Compound & Space group & Functional & Remark & Result \\
\hline
BiAs$_2$InSe$_2$Te$_4$ & Pm, monoclinic & rev-vdW-DF2 & - & conventional cell volume (Z = 2) 579.5 Å³; volume per atom 28.97 Å³ \\
FeRb$_2$F$_4$ & I4/mmm, tetragonal & r2SCAN+U & - & volume of the unit cell (Z = 2) 243.2 Å³; volume per atom 17.37 Å³ \\
AlGa$_2$N$_3$ & Cm, monoclinic & PET-OMAD-S (machine-learned potential) & - & unit cell volume 265.9 Å³; number of atoms in the cell 24; volume per atom 11.08 Å³ \\
YbVAs$_2$O$_8$ & C2/m, monoclinic & r2SCAN+U & - & cell volume V 304.3 Å³; number of atoms in the cell 24 \\
tetragonal lithium metaborate & - & r2SCAN+D4 & - & unit cell volume (16 atoms) 113.3 Å³ \\
Mo$_7$Ti & P2/m, monoclinic & r²SCAN & - & conventional cell volume (Z = 1) 125.4 Å³; volume per atom 15.68 Å³ \\
CaBaS$_2$ & P6$_3$/mmc, hexagonal & PET-OMat-S (machine-learned potential) & - & cell volume V 223.7 Å³; number of formula units Z 2; volume per atom 27.96 Å³ \\
Ti$_2$Zr$_3$Si$_3$ & P6$_3$/mcm, hexagonal & revTPSS & - & unit cell volume 275.3 Å³; number of formula units Z 2; volume per atom 17.20 Å³ \\
Hg$_2$Pb$_3$Se$_2$Te$_3$ & R3m, rhombohedral & r²SCAN & - & unit cell volume (hexagonal axes) 912.1 Å³; number of atoms in the cell 30 \\
β-Cu2HgI4 & I-42m & PBEsol & - & unit cell volume 455.5 Å³; number of atoms in the cell 14 \\
MgZn & Amm2 & PET-OMat-S (machine-learned potential) & doubtful: it relaxed to a cell whose proportions differ from the given one's by over 8% & unit cell volume 219.3 Å³; number of formula units Z 6 \\
Pt$_2$NdB$_2$C & I4/mmm, tetragonal & r2SCAN+rVV10 & - & unit-cell volume (Z = 2) 157.8 Å³ \\
hexagonal lithium antimonide & - & LDA & - & volume of the conventional unit cell 147.6 Å³; number of formula units Z 2 \\
AlInAs$_2$ & P3m1, trigonal & r²SCAN & - & volume of the conventional unit cell 102.2 Å³; number of formula units Z 1 \\
ordered PbTe$_{0.5}$S$_{0.5}$ & P4/mmm, tetragonal & r²SCAN & - & cell volume 124.5 Å³; number of atoms in the cell 4 \\
Cu$_2$RbBrCl$_2$ & P2$_1$/m, monoclinic & r2SCAN+rVV10 & - & volume of the unit cell (12 atoms) 289.0 Å³ \\